Computed values

Within DFT (r2SCAN), Ba2Au3Zn (Fmmm) is found to have a real part of the dielectric constant at a wavelength of 633 nm of -3.1 and an ε″(633 nm) of 15. Within DFT (r2SCAN), Fe4YZr (F-43m) is found to have a real part of the dielectric constant at a wavelength of 633 nm of -4.8 and an ε″(633 nm) of 27. Within DFT (r2SCAN), Fe6GeV (P4/mmm) is found to have a real part of the dielectric constant at a wavelength of 633 nm of 1.0 and an ε″(633 nm) of 26. Within r2SCAN+rVV10, CaAgSn2Se4 (P2/m) is found to have a real part of the dielectric constant at a wavelength of 633 nm of 10 and an ε″(633 nm) of 5.5. Within DFT (r2SCAN), Sc4P3 (R-3m) is found to have a real part of the dielectric constant at a wavelength of 633 nm of 1.4 and an ε″(633 nm) of 7.0. Within DFT (r2SCAN), SSc3Se3 (I4132) is found to have a real part of the dielectric constant at a wavelength of 633 nm of 7.9 and an ε″(633 nm) of 0.84. Within DFT (r2SCAN), AlTi2W (P4/mmm) is found to have a real part of the dielectric constant at a wavelength of 633 nm of 8.2 and an ε″(633 nm) of 25. CoMn3Ti2 (R-3m) was studied in DFT (r2SCAN), where its real part of the dielectric constant at a wavelength of 633 nm equals -2.0 and its ε″(633 nm) equals 25. Within DFT (r2SCAN), Hf3OZn (Cmcm) is found to have a real part of the dielectric constant at a wavelength of 633 nm of 2.7 and an ε″(633 nm) of 17. Within DFT (r2SCAN), RhIrO4 (I41md) is found to have a real part of the dielectric constant at a wavelength of 633 nm of 3.0 and an ε″(633 nm) of 4.2. Within DFT (r2SCAN), Co3GeSi2 (P6/mmm) is found to have a real part of the dielectric constant at a wavelength of 633 nm of -2.7 and an ε″(633 nm) of 20. Within DFT (r2SCAN), Nb5Sb2V (P-4m2) is found to have a real part of the dielectric constant at a wavelength of 633 nm of 4.1 and an ε″(633 nm) of 31. Within DFT (r2SCAN), Zr5Ge3 (P63/mcm) is found to have a real part of the dielectric constant at a wavelength of 633 nm of 3.3 and an ε″(633 nm) of 23. Within DFT (r2SCAN), AlHfIr (Cmcm) is found to have a real part of the dielectric constant at a wavelength of 633 nm of 2.3 and an ε″(633 nm) of 15. AgCa3Sn12 (P4/mmm) was studied in DFT (r2SCAN), where its real part of the dielectric constant at a wavelength of 633 nm equals -32 and its ε″(633 nm) equals 19. Within DFT (r2SCAN), GaMgZn11 (C2/m) is found to have a real part of the dielectric constant at a wavelength of 633 nm of -37 and an ε″(633 nm) of 31. AlRu3Ti4 (Pmmm) was studied in DFT (r2SCAN), where its real part of the dielectric constant at a wavelength of 633 nm equals 11 and its ε″(633 nm) equals 31. BaMgGa3 (I-4m2) was studied in DFT (r2SCAN), where its real part of the dielectric constant at a wavelength of 633 nm equals 1.6 and its ε″(633 nm) equals 25. Fe6RhPt (P4/mmm) was studied in DFT (r2SCAN), where its real part of the dielectric constant at a wavelength of 633 nm equals -4.4 and its ε″(633 nm) equals 21. HfIrPdZn (F-43m) was studied in DFT (r2SCAN), where its real part of the dielectric constant at a wavelength of 633 nm equals -3.0 and its ε″(633 nm) equals 11. Within DFT (r2SCAN), Ag3Mg2Sc2 (R-3m) is found to have a real part of the dielectric constant at a wavelength of 633 nm of -6.2 and an ε″(633 nm) of 13. Within DFT (r2SCAN), Al3BaFe (Pm-3m) is found to have a real part of the dielectric constant at a wavelength of 633 nm of 18 and an ε″(633 nm) of 16. Within DFT (r2SCAN), HfNiP (Pnma) is found to have a real part of the dielectric constant at a wavelength of 633 nm of 6.9 and an ε″(633 nm) of 22. Hf2PdCu (P4/mmm) was studied in DFT (r2SCAN), where its real part of the dielectric constant at a wavelength of 633 nm equals -7.3 and its ε″(633 nm) equals 12. Within DFT (r2SCAN), AlTa5 (Cmmm) is found to have a real part of the dielectric constant at a wavelength of 633 nm of -1.7 and an ε″(633 nm) of 27. Within DFT (r2SCAN), MgIr4ZnGa2 (P4/mmm) is found to have a real part of the dielectric constant at a wavelength of 633 nm of 2.8 and an ε″(633 nm) of 12. CuPd8Te2 (Immm) was studied in DFT (r2SCAN), where its real part of the dielectric constant at a wavelength of 633 nm equals -8.0 and its ε″(633 nm) equals 18. Ir7Sc3Si4 (C2/m) was studied in DFT (r2SCAN), where its real part of the dielectric constant at a wavelength of 633 nm equals 3.5 and its ε″(633 nm) equals 21. Within DFT (r2SCAN), Y3Rh4B4C3 (I4/mmm) is found to have a real part of the dielectric constant at a wavelength of 633 nm of 0.46 and an ε″(633 nm) of 15. Within DFT (r2SCAN), Cu5GeSc6 (Immm) is found to have a real part of the dielectric constant at a wavelength of 633 nm of 0.20 and an ε″(633 nm) of 10. LaNi2Ge2 (P4/nmm) was studied in DFT (r2SCAN), where its real part of the dielectric constant at a wavelength of 633 nm equals 0.62 and its ε″(633 nm) equals 13. ErGaRh (Pnma) was studied in DFT (r2SCAN), where its real part of the dielectric constant at a wavelength of 633 nm equals -1.7 and its ε″(633 nm) equals 16.